monoclinic PaS₆Sc₂Tl₂ in C2/m | r2SCAN+rVV10 | volume of the unit cell (Z = 2) 574.2 Å³
tetragonal NaS₄SiSr₄ in P-42m | r²SCAN | volume of the unit cell (Z = 4) 1083 Å³
rhombohedral Au₃Rb₃Sb₂ in R-3m | MACE-MPA-0 (machine-learned potential) | conventional cell volume (hexagonal axes, 24 atoms) 839.0 Å³
tetragonal AsCd₄O₄Y in P4/mmm | r²SCAN | conventional cell volume (10 atoms) 168.4 Å³
hexagonal Te₂TiV in P6₃/mmc | r2SCAN+rVV10 | unit-cell volume (8 atoms) 179.6 Å³
cubic AlAu₂Hf in Fm-3m | HSE | unit cell volume (16 atoms) 283.0 Å³
ludlockite As₁₀Fe₄O₂₂Pb | r2SCAN+rVV10 (remark: not the ground state) | unit cell volume 1085 Å³ | number of atoms in the cell 74
orthorhombic ErNiSi₂ in Cmcm | r2SCAN+rVV10 | cell volume V (16 atoms) 250.1 Å³ | volume per atom 15.63 Å³
rhombohedral S₂Se₃Sn₅ in R-3m | PET-OMAD-S (machine-learned potential) | conventional cell volume (hexagonal axes) 755.6 Å³ | number of formula units Z 3
cubic HfO₆Te₂ in Pa-3 | r2SCAN+rVV10 | unit-cell volume 668.5 Å³ | number of atoms in the cell 36
K2TeI4 in I4/mmm | HSE | cell volume 651.1 Å³ | number of formula units Z 2 | volume per atom 46.50 Å³
α-cobalt metal in P6₃/mmc | r2SCAN, at 300 K with vibrations | cell volume 21.60 Å³ | number of atoms in the cell 2
triclinic Ag₈CrHg₇Sb₈Se₁₆ in P1 | r2SCAN+rVV10 | volume of the conventional unit cell (40 atoms) 1058 Å³ | volume per atom 26.45 Å³
orthorhombic CoMo₅Pd₃Pt in Pmm2 | EAM (force field) | volume of the unit cell (Z = 1) 157.8 Å³
monoclinic Ge₂SSe₅Sn in Cm | r2SCAN+D3(BJ) | conventional cell volume 424.6 Å³ | number of formula units Z 2 | volume per atom 23.59 Å³
rhombohedral AgNi in R-3m | SevenNet-0 (machine-learned potential) | conventional cell volume (hexagonal axes) 86.75 Å³ | number of formula units Z 3
tetragonal AlHf₂NbO₈ in I-4m2 | r²SCAN | conventional cell volume (24 atoms) 287.6 Å³
Mg8NiIn2 in Immm | r²SCAN | unit cell volume 461.3 Å³ | number of formula units Z 2
monoclinic Na₂NiO₄Pb in P2/m | r2SCAN+U | volume of the conventional unit cell (Z = 1) 95.12 Å³ | volume per atom 11.89 Å³
B1 calcium monosulfide | r2SCAN+rVV10 | conventional cell volume (Z = 4) 182.6 Å³ | volume per atom 22.83 Å³
tetragonal N₂OTi₂ in I4/mmm | HSE | conventional cell volume (10 atoms) 139.2 Å³ | volume per atom 13.92 Å³
B7P2As3Sb2 in R3m | HSE | unit cell volume (hexagonal axes, Z = 3) 596.1 Å³
triclinic CoF₅Zn in P-1 | r2SCAN+U | unit cell volume (14 atoms) 170.4 Å³ | volume per atom 12.17 Å³
cubic Ag₃Au in Fm-3m | GGA-PBE | cell volume 287.3 Å³ | number of atoms in the cell 16
monoclinic SeSiTe in P2₁/c | r2SCAN+rVV10 | volume of the conventional unit cell 1519 Å³ | number of formula units Z 16 | volume per atom 31.65 Å³
orthorhombic NbO₅Ta in Pmc2₁ | GGA-PBEsol | unit cell volume 242.2 Å³ | number of atoms in the cell 14
monoclinic CdMgS₄Zn₂ in Cm | GGA-PBEsol | volume of the conventional unit cell 342.2 Å³ | number of formula units Z 2
hexagonal Al₃IrNb₂ in P6₃/mmc | r2SCAN+rVV10 | cell volume 185.2 Å³ | number of formula units Z 2
hexagonal AlC₂RuZr₄ in P-6m2 | HSE12s | conventional cell volume (8 atoms) 130.0 Å³
SrNi2As2 in P-3m1 | GGA-PBEsol | cell volume 93.61 Å³ | number of atoms in the cell 5
tetragonal In₂La₂OSc₂ in I4/mmm | GGA-PBEsol | unit cell volume (Z = 2) 333.6 Å³
monoclinic GeNiPtSi in Pm | GGA-PBEsol | cell volume 111.9 Å³ | number of formula units Z 2